First-principles data

hexagonal Hf<sub>2</sub>NiAs<sub>2</sub> (P6<sub>3</sub>/mmc)
functional: r2SCAN
Im ε<sub>inter</sub> at ħω = 3 eV: 15
Im ε<sub>inter</sub> at ħω = 5 eV: 10

tetragonal AuGa (I4/mcm)
functional: r2SCAN
Im ε<sub>inter</sub> at ħω = 0.5 eV: 48
Im ε<sub>inter</sub> at ħω = 0.75 eV: 28
Im ε<sub>inter</sub> at ħω = 1 eV: 18
Im ε<sub>inter</sub> at ħω = 1.25 eV: 17
Im ε<sub>inter</sub> at ħω = 1.5 eV: 22
Im ε<sub>inter</sub> at ħω = 2 eV: 25

tetragonal LaCoNiP<sub>2</sub> (I-4m2)
functional: r2SCAN
Im ε<sub>inter</sub> at ħω = 3 eV: 9.8
Im ε<sub>inter</sub> at ħω = 5 eV: 9.3

hexagonal TiCr (P6<sub>3</sub>/mmc)
functional: r2SCAN
Im ε<sub>inter</sub> at ħω = 0.5 eV: 87
Im ε<sub>inter</sub> at ħω = 0.75 eV: 66
Im ε<sub>inter</sub> at ħω = 1 eV: 49
Im ε<sub>inter</sub> at ħω = 1.25 eV: 40
Im ε<sub>inter</sub> at ħω = 1.5 eV: 33
Im ε<sub>inter</sub> at ħω = 2 eV: 27